Calculated properties

Formula & Symmetry & System & Functional & Remark & Result \\
\hline
PbCd6O8 & Fm-3m & - & HSE06 & - & theoretical min. direct gap 1.29 eV; theoretical band gap with SOC 1.28 eV; crystal density 8.02 g cm⁻³; ΔE vs. competing phases 17 meV/atom \\
Ba6Zn5In & Cmmm & - & r2SCAN & - & V_zz(In) -2.90 ×10²¹ V/m²; η of the EFG at In 0.40; size of the In NMR quadrupolar coupling C_Q 54.1 MHz; frequency of the uppermost In NQR line 8.90 MHz \\
MgAl2Br8 & C2/c & - & r2SCAN+rVV10 & - & enthalpy of formation -1.38 eV per atom \\
CaBi & C2/m & - & r2SCAN+rVV10 & - & ω_p 2.56 eV; Fermi velocity v_F (rms) 6.46 ×10⁵ m/s; product of electrical resistivity ρ and carrier mean free path λ 51.9 ×10⁻¹⁶ Ω m²; ω_p,min 1.41 eV; maximum Drude plasma frequency 3.45 eV; product of bulk resistivity and mean free path (ρ_0λ) along the optimal axis 30.7 ×10⁻¹⁶ Ω m² \\
HgNO3I & Pnma & ultrathin sheet, 1 layer & HSE06+D3 & - & energy of cleavage 0.16 J m⁻² \\
Sc4CNO2 & I4/mmm & - & HSE06 & doubtful: it includes the strain energy of another functional's geometry & enthalpy of formation -2.36 eV per atom \\
CuMoTeO6 & P21212 & - & r2SCAN+rVV10 & - & Pugh's ratio B/G 1.87; longitudinal sound velocity 4.53 km s⁻¹; transverse elastic wave velocity v_t 2.53 km s⁻¹; mean sound velocity v_m 2.82 km s⁻¹; Debye temp. 359 K; κ_L,min 0.98 W/(m·K) \\
α-MoSi2 & I4/mmm & isolated Hf solute atom & r2SCAN & it replaces Mo & enthalpy of dissolution per solute atom at saturation 1.65 eV; volume difference relative to the pure host 7.0 Å³ per solute atom \\
Mg3V2O8 & Cmce & - & r2SCAN & - & Mg root mean square displacement (1D RMSD) at 298 K 0.076 Å; V root mean square displacement (1D RMSD) at 298 K 0.061 Å; O root mean square displacement (1D RMSD) at 298 K 0.078 Å \\
ordered BaTe0.8Se0.2 & Immm & - & r2SCAN+rVV10 & - & d_NN(Ba–Se) 3.35 Å; d_NN(Ba–Te) 3.46 Å \\
Ba3CeMn2O9 & P-3m1 & - & r2SCAN+U & - & ΔE_hull 67 meV/atom; crystal density 6.62 g cm⁻³ \\
Li4Br3Cl & Pmn21 & - & r2SCAN & - & energy offset between the first and second valence bands 0.00 eV \\